Calculated properties

Task: estimate the r2SCAN meta-GGA result for FeCo4 [C2/m].
Answer: magnetisation 2.20 T and spin polarisation at Fermi level -66 %
When Fe0.2Co0.8 (alloy) is measured, the saturation moment per atom is 1.95 μB.